Computed values

With HSE06, we obtain for LiFeBO3 (P1) a computed band gap of 3.34 eV.